First-principles data

Calculations on Cr3NiAg2Se8 (space group R-3m) with r²SCAN yield a computed band gap of 0.00 eV.

Calculations on K2AcPuSe4 (space group P2/m) with HSE06 yield a computed band gap of 2.29 eV.

Calculations on Ba(IO3)2·H2O (space group C2/c) with optB88-vdW yield a computed band gap of 3.58 eV.

With HSE06, we obtain for PaCuRbTe3 (space group Cmcm) a computed band gap of 1.80 eV.

With HSE06, we obtain for Cs2CaCl4 (space group Pbam) a computed band gap of 6.18 eV.

With BLYP, we obtain for the (010) surface of Sc2MnFeCGe2 (space group Cm) (7.3 Å film) a computed band gap of 0.00 eV.

With HSE06, we obtain for AlMnTe (space group F-43m) (remark: not the ground state) a computed band gap of 0.00 eV.

Calculations on WAs (space group P4/nmm) (in the WSi lattice) with r²SCAN yield a computed band gap of 0.00 eV.

Calculations on BiHgLi (space group F-43m) with HSE06 yield a computed band gap of 0.00 eV.

Calculations on RbCN (space group Pmmn) with DD-PBE0 yield a computed band gap of 10.00 eV.

Calculations on Mg2SnSiN4 (space group I-42m) (+0.5% uniaxial strain along [001]) with BLYP+D3(BJ) yield a computed band gap of 1.60 eV.

Calculations on ordered Ba0.125Ca0.875 (space group Immm) with r²SCAN yield a computed band gap of 0.00 eV.